Simulation summary

Crystal	Symmetry	Method	Result
Na2MgI2Br2	Cmmm	r2SCAN+rVV10	average net Bader charge per Na atom 0.87 e; average net Bader charge per Mg atom 1.69 e; average net Bader charge per I atom -0.84 e; average net Bader charge per Br atom -0.88 e
La2Rh3InGe4	P-4m2	r²SCAN	average net Bader charge per La atom 1.57 e; average net Bader charge per Rh atom -0.88 e; average net Bader charge per In atom 0.30 e; average net Bader charge per Ge atom -0.20 e
NbMnB2	Pnma	r²SCAN	average net Bader charge per Nb atom 1.41 e; average net Bader charge per Mn atom 0.33 e; average net Bader charge per B atom -0.87 e
RbK2Mn2F7	I4/mmm	r2SCAN+U	average net Bader charge per Rb atom 0.90 e; average net Bader charge per K atom 0.89 e; average net Bader charge per Mn atom 1.63 e; average net Bader charge per F atom -0.85 e